Hg6Cu (R-3m) / vdW-DF3-opt1 / unit cell volume (hexagonal axes) 464.0 Å³ / number of formula units Z 3
α-sodium antimony disulfide / PBE / unit cell volume 398.2 Å³ / number of formula units Z 4
gamma′-Fe3PdN / PBEsol / unit cell volume 54.86 Å³ / number of atoms in the cell 5
Sn2Ge3S2Se3 (R3m) / r2SCAN / unit cell volume (hexagonal axes) 737.4 Å³ / number of atoms in the cell 30 / volume per atom 24.58 Å³